First-principles data

We ran PBEsol on tetragonal Hg3Se7Zn4 [I-4m2] and found that its volume of the conventional unit cell (28 atoms) is 701.8 Å³.

When tetragonal RuW4 [I4/mmm] is calculated with MACE-MPA-0 (machine-learned potential), the volume of the conventional unit cell is 154.9 Å³ and the number of formula units Z is 2.

When tetragonal HfNNb [P4/nmm] is calculated with r2SCAN, the volume of the conventional unit cell is 84.32 Å³ and the number of atoms in the cell is 6.

When CuAu-ordered AgInSe2 [P-4m2] is calculated with r2SCAN+rVV10, the cell volume V (4 atoms) is 110.2 Å³.

We ran MACE-MPA-0 (machine-learned potential) on trigonal CdSe2Zn [P3m1] and found that its conventional cell volume is 214.8 Å³ and its number of formula units Z is 2.

We ran HSE06 on cubic NbO6ScSr2 [Fm-3m] and found that its unit cell volume is 526.6 Å³, its number of formula units Z is 4 and its volume per atom is 13.17 Å³.

When monoclinic LiPS [P2_1/m] is calculated with r2SCAN+rVV10 (remark: doubtful: it relaxed to a cell whose proportions differ from the given one's by over 8%), the cell volume V is 110.2 Å³, the number of formula units Z is 2 and the volume per atom is 18.37 Å³.

When Os2P2NI [Pc] is calculated with LDA, the volume of the unit cell is 185.6 Å³ and the number of atoms in the cell is 12.

When Zr2SnPtS8 [C2/m] is calculated with PBE+D3(BJ), the volume of the conventional unit cell is 506.6 Å³, the number of atoms in the cell is 24 and the volume per atom is 21.11 Å³.

We ran PBE on tetragonal GeSb2Te4 [I-4m2] and found that its conventional cell volume is 451.1 Å³, its number of atoms in the cell is 14 and its volume per atom is 32.22 Å³.

When tetragonal Mg3Ni2Rh [P4/mmm] is calculated with TM, the cell volume is 83.52 Å³ and the number of formula units Z is 1.

We ran optPBE-vdW on A15 GaV3 [Pm-3n] and found that its cell volume (Z = 2) is 109.8 Å³.

We ran MACE-MPA-0 (machine-learned potential) on hexagonal GeIr4Si [P-6m2] and found that its unit cell volume is 85.33 Å³ and its number of formula units Z is 1.

We ran HSE06 on cubic Li2O3Pb2 [I2_13] and found that its volume of the unit cell is 458.9 Å³ and its number of atoms in the cell is 28.

When cubic AlGaSb2 [F-43m] is calculated with MACE-MPA-0 (machine-learned potential), the cell volume V (64 atoms) is 1911 Å³.

We ran PBEsol on orthorhombic Ga2S2Se2Sr [Cccm] and found that its unit cell volume (28 atoms) is 689.0 Å³.